Calculated properties

We ran r²SCAN on TaNiRhCu (space group I-4m2) and found that its interband ε2 (0.5 eV) is 5.9, its interband ε2 (0.75 eV) is 7.6, its interband ε2 (1 eV) is 21, its interband ε2 (1.25 eV) is 36, its interband ε2 (1.5 eV) is 28 and its interband ε2 (2 eV) is 26.
We ran r²SCAN on tetragonal Si2 W1 Zr2 (space group P4/mbm) and found that its interband ε2 (0.5 eV) is 63, its interband ε2 (0.75 eV) is 38, its interband ε2 (1 eV) is 32, its interband ε2 (1.25 eV) is 34, its interband ε2 (1.5 eV) is 30 and its interband ε2 (2 eV) is 20.
We ran r²SCAN+rVV10 on hexagonal Cl3 Hf1 (space group P63/mcm) and found that its interband ε2 (3 eV) is 0.11 and its interband ε2 (5 eV) is 0.13.
When cubic Ga12 Pt1 Tb4 (space group Im-3m) is calculated with r²SCAN, the interband ε2 (3 eV) is 18 and the interband ε2 (5 eV) is 8.6.
We ran r²SCAN+rVV10 on Ho6FeBi2 (space group P-62m) and found that its interband ε2 (0.5 eV) is 42, its interband ε2 (0.75 eV) is 35, its interband ε2 (1 eV) is 30, its interband ε2 (1.25 eV) is 25, its interband ε2 (1.5 eV) is 18 and its interband ε2 (2 eV) is 13.
When orthorhombic Mn1 Pd4 Pt1 (space group Cmmm) is calculated with r²SCAN, the interband ε2 (0.5 eV) is 77, the interband ε2 (0.75 eV) is 57, the interband ε2 (1 eV) is 47, the interband ε2 (1.25 eV) is 37, the interband ε2 (1.5 eV) is 33 and the interband ε2 (2 eV) is 20.
We ran r²SCAN on Zr2Ti3Si4 (space group P21/c) and found that its interband ε2 (0.5 eV) is 58, its interband ε2 (0.75 eV) is 32, its interband ε2 (1 eV) is 25, its interband ε2 (1.25 eV) is 22, its interband ε2 (1.5 eV) is 21 and its interband ε2 (2 eV) is 19.
We ran r²SCAN on tetragonal Ga5 Rh1 Ru4 (space group P4/mmm) and found that its interband ε2 (0.5 eV) is 41, its interband ε2 (0.75 eV) is 16, its interband ε2 (1 eV) is 9.0, its interband ε2 (1.25 eV) is 7.7, its interband ε2 (1.5 eV) is 6.3 and its interband ε2 (2 eV) is 6.9.